Calculated properties

Cu2MgSnS2Se2 (C2) / DFT (LDA) / cell volume V: 343.7 Å³ / number of atoms in the cell: 16
Ge6 Si1 Sn1 (No. 160) / GFN1-xTB (tight binding) / volume of the unit cell (hexagonal axes): 600.4 Å³ / number of formula units Z: 3 / volume per atom: 25.01 Å³
Ag1 Zr2 (No. 139) / DFT-PBE / cell volume (Z = 2): 128.9 Å³ / volume per atom: 21.49 Å³
Ac1 Bi1 Pt1 (No. 186) / DFT-r2SCAN / volume of the unit cell (Z = 2): 172.3 Å³
O3 Sc1 Y1 (No. 161) / MACE-MPA-0 (machine-learned potential) / volume of the conventional unit cell (hexagonal axes): 396.3 Å³ / number of atoms in the cell: 30
O3 Sc1 (No. 63) / BLYP / cell volume V: 168.4 Å³ / number of atoms in the cell: 16
Cs4 S1 Se1 (No. 166) / PET-OMAD-S+D3(BJ) (machine-learned potential) / volume of the unit cell (hexagonal axes): 762.7 Å³ / number of formula units Z: 3 / volume per atom: 42.37 Å³
Ni3 Pt5 (No. 164) / DFT-r2SCAN / volume of the unit cell (Z = 3): 333.8 Å³
Cd3 Mg1 Pd2 (No. 191) / DFT-r2SCAN / volume of the unit cell: 120.5 Å³ / number of formula units Z: 1
Cd1 Mg1 Te3 Zn1 (No. 3) / AM05 / unit cell volume: 171.0 Å³ / number of formula units Z: 1
ordered Cd$_{2}$Se$_{0.5}$S$_{0.5}$Po (No. 82) / DFT-PBEsol / volume of the unit cell: 501.8 Å³ / number of atoms in the cell: 16
F6 K1 Na2 Tl3 (No. 12) / DFT-r2SCAN / conventional cell volume (Z = 2): 428.2 Å³